{"compound": "Sr₂Pd₆As", "space_group": "C2/m", "method": "r2SCAN", "electron occupation of the 4d subshell per palladium atom": 9.4, "palladium 4d band centre (filled states only, Fermi level at zero) [eV]": -2.75, "electron occupation of the 4s subshell per arsenic atom": 1.6, "arsenic 4s band centre (filled states only, Fermi level at zero) [eV]": -11.97, "electron occupation of the 4p subshell per arsenic atom": 3.6, "arsenic 4p band centre (filled states only, Fermi level at zero) [eV]": -4.44}
{"compound": "Zr₂O", "space_group": "Pnnm", "method": "r2SCAN", "R at λ = 450 nm [%]": 43, "R at λ = 550 nm [%]": 45, "R at λ = 633 nm [%]": 46, "R at λ = 650 nm [%]": 47}